Calculated properties

compound  space group  method  result
chalcopyrite CuInSe2  I-42d  PBEsol  cell volume (16 atoms) 386.1 Å³
C1 Ge3  P3m1, #156  r²SCAN  cell volume 68.54 Å³; number of atoms in the cell 4; volume per atom 17.14 Å³